Simulation summary

tetragonal CaLa2GeN (P4/mmm, #123) by DFT-r2SCAN => cell volume V (Z = 1) 121.5 Å³
monoclinic SrPtAs2O5 (C2/c, #15) by r2SCAN+rVV10 => unit cell volume (Z = 8) 1110 Å³
rhombohedral GaB (R3m, #160) by DFT (LDA) => cell volume V (hexagonal axes, 12 atoms) 139.2 Å³, volume per atom 11.60 Å³
orthorhombic BaCaI4 (Cmmm, #65) by PBEsol+D3(BJ) => volume of the unit cell 548.1 Å³, number of atoms in the cell 12, volume per atom 45.67 Å³